Simulation summary

We ran GGA-PBEsol on Hf6NiGa2 (space group P-62m) (-1% uniaxial strain along [0001]) and found that its density of electronic states g(E) within roughly 0.2 eV on either side of the Fermi level is 1.014 states/eV per atom and its uniaxial stress (+ tensile, − compressive) is -1.679 GPa. We ran r²SCAN on LaPt4Al (space group Cmmm) and found that its CIE 1976 lightness is 81, its CIELAB a* is -1, its b* value is 3 and its CIELAB chroma C* is 4. We ran HSE on the (-112) surface of NaLuP2S6 (space group P-1) (top layer S (out of 3 S), then S, 2 S (out of 3 S) and S, from the bulk band edges) and found that its conduction band minimum below the vacuum level is 3.24 eV. When Ce2FeO2S2 (space group C2/m) is calculated with r²SCAN, the ΔH_f is -2.51 eV per atom. We ran r2SCAN+rVV10 on AuPCl4 (space group P21/c) and found that its mean atoms-in-molecules (AIM) basin volume for Au is 26.2 Å³, its mean atoms-in-molecules (AIM) basin volume for P is 9.7 Å³ and its mean atoms-in-molecules (AIM) basin volume for Cl is 29.9 Å³. We ran r²SCAN on Ba2ReO3N (space group Cmcm) and found that its volume is 15.4 Å3/atom. When magnesium sulphide (space group R3m) is calculated with HSE, the theoretical band gap E_g is 4.53 eV. When O vacancy in ferroelectric LiNbO3 (space group R3c) is calculated with HSE (remark: further charges may be stable), the (2+/1+) charge transition level above the VBM is 4.13 eV, the (2+/1+) charge transition level below the CBM is 0.99 eV, the (1+/0) charge transition level above the VBM is 4.49 eV and the (1+/0) charge transition level below the CBM is 0.63 eV. When TiWO5 (space group P-1) is calculated with r2SCAN+rVV10, the D_calc is 6.69 g/cc, the E_hull (compound itself excluded from the hull) is 17 meV/atom and the E_coh per atom is 6.70 eV per atom. When Fe2Ir (space group Cmcm) is calculated with r2SCAN + SOC, the magneto-crystalline anisotropy energy density K_MCA is 2.38 MJ/m³, the anisotropy energy E_ani is 0.29 meV per magnetic atom, the anisotropy field B_a is 2.9 T, the dimensionless magnetic hardness (κ) is 0.83, the theoretical (BH)_max is 867 kJ/m³ and the magnetization due to electron spin is 2.09 T. When Cs2MoBr2Cl4 (space group I4/mmm) is calculated with r2SCAN+U+rVV10 shifted to the HSE06 gap, the long-wavelength limit of the optical refractive index n_∞ is 1.93, the high-frequency relative permittivity is 3.74, the real part of the complex refractive index at 589 nm is 2.04, the optical birefringence (λ → ∞) is 0.017, the birefringence (λ = 589 nm) is 0.065 and the direct-transition absorption onset at α = 1 × 10⁴ cm⁻¹ is 2.86 eV. When BaRh2Sb2 (space group I4/mmm) is calculated with LDA, the min. optical phonon freq. at Γ (imag. as negative) is 76.39 cm^-1. When a Ba-on-Y antisite (Ba_Y) in barium yttrium oxide (space group Pnma) (site 4c at 0.07 0.25 0.39) is calculated with HSE (remark: further charges may be stable), the emission FWHM at 300 K for electron capture in charge state 0 is 0.57 eV. We ran r2SCAN+U on Li2FeF4 (space group Pbam) (remark: the magnetic order is undecided) and found that its magnetic moment per atom is 0.57 μB/atom. When holes in α-AuSe (space group C2/m) is calculated with HSE06 + SOC, the maximum power factor divided by relaxation time at 600 K is 6.0 ×10¹⁰ W/(m K² s) and the maximum power factor divided by relaxation time at 900 K is 10 ×10¹⁰ W/(m K² s). We ran r2SCAN+rVV10 on RuC4O4 (space group Ibam) (remark: without LO-TO splitting) and found that its highest optical phonon frequency at Γ is 2177 cm^-1. We ran r²SCAN on a Ga-for-Zn substitution (Ga_Zn) in Sr4Zn (space group Pm-3m) (1 in 8) and found that its substitution energy E_sub is -0.52 eV. When P-4m2 CdZnTe2(100) [zincblende (110)] on P-4m2 HgCdTe2(112) [zincblende (110)], fit 4 is calculated with r2SCAN+rVV10 with dielectric-dependent hybrid r2SCAN band edges (remark: not checked against measurements), the VBM of CdZnTe2 relative to HgCdTe2 is -0.22 eV and the CBM of CdZnTe2 relative to HgCdTe2 is 1.09 eV. We ran r²SCAN on CsZn4P3 (space group P4/mmm) and found that its F_vib(50 K) is 29 meV/atom, its F_vib(100 K) is 24 meV/atom, its F_vib(200 K) is 2 meV/atom, its F_vib(298 K) is -31 meV/atom, its F_vib(600 K) is -176 meV/atom and its F_vib(1000 K) is -426 meV/atom. When Cs3Na2Cl5 (space group Immm) is calculated with HSE, the theoretical band gap E_g is 6.24 eV. We ran HSE on Mn substituting for Ru in MgRu2Ge2 (space group I4/mmm) (1 in 10) and found that its density of electronic states g(E) within roughly 0.4 eV on either side of the Fermi level is 0.306 states/eV per atom, its degree of spin polarisation around E_F is -3.31 %, its total spin moment m_s of the cell is 3.545 μB and its highest spin moment of any atom is 3.979 μB. When NaLiSc2F8 (space group Cmmm) is calculated with r²SCAN, the mean Bader charge on sodium atoms is 0.90 e, the mean Bader charge on lithium atoms is 0.93 e, the mean Bader charge on scandium atoms is 2.25 e and the mean Bader charge on fluorine atoms is -0.79 e. When B2 TiRu (space group Pm-3m) (-1.5% uniaxial strain along [111]) is calculated with SCAN, the density of electronic states g(E) within roughly 0.2 eV on either side of the Fermi level is 0.210 states/eV per atom, the mean magnitude of the group velocity on the Fermi surface is 7.714 10⁵ m/s, the energy relative to the unstrained structure is 3.033 meV/atom and the uniaxial stress (+ tensile, − compressive) is -4.232 GPa. When RhPd3Sb2 (space group C2/m) is calculated with r²SCAN, the number of electrons in occupied 4d states per Rh atom is 8.5, the centroid of the occupied Rh 4d PDOS (E_F = 0) is -2.62 eV, the number of electrons in occupied 4d states per Pd atom is 9.3, the centroid of the occupied Pd 4d PDOS (E_F = 0) is -3.19 eV, the number of electrons in occupied 5s states per Sb atom is 1.6 and the centroid of the occupied Sb 5s PDOS (E_F = 0) is -10.00 eV. We ran SevenNet-0 (machine-learned potential) on VRu2Si (space group Fm-3m) (at 2.5 GPa) (remark: not the ground state) and found that its min. optical phonon freq. at Γ (imag. as negative) is 67.92 cm^-1. When KNaZrCl6 (space group P-31c) is calculated with r2SCAN+rVV10, the splitting of the top two valence bands is 0.00 eV. When a Mg-for-Al substitution (Mg_Al) in Ba3Al4O9 (space group P-1) (site 2i at 0.41 0.18 0.81) is calculated with r2SCAN with HSE06 band edges (remark: further charges may be stable), the number of unpaired electrons in the 0 charge state is 1 and the number of unpaired electrons in the -1 charge state is 0.00. We ran r²SCAN on interstitial Pt diffusion in zinc(II) oxide (singly positive, unpaired electrons: 1) and found that its migration barrier within the (0 0 1) plane is 0.67 eV and its upper-bound migration barrier for 3D percolation is 0.85 eV. When BaSn2Bi (space group P4/mmm) is calculated with r2SCAN+rVV10, the D_calc is 7.76 g/cc, the E_hull (compound itself excluded from the hull) is 125 meV/atom, the E_coh per atom is 3.38 eV per atom and the density of states at the Fermi level is 0.63 per eV per atom. When MgCr7(SO4)12 (space group P1) is calculated with r2SCAN+U, the magnetic moment per atom is 0.29 μB/atom. When C16H16CuN2S4 (space group P21/c) is calculated with r2SCAN+rVV10, the mean atoms-in-molecules (AIM) basin volume for N is 11.1 Å³, the mean atoms-in-molecules (AIM) basin volume for H is 6.5 Å³, the mean atoms-in-molecules (AIM) basin volume for Cu is 14.7 Å³, the mean atoms-in-molecules (AIM) basin volume for C is 10.6 Å³ and the mean atoms-in-molecules (AIM) basin volume for S is 29.6 Å³. When MgNbFe2 (space group Fm-3m) is calculated with LDA, the volume is 12.8 Å3/atom.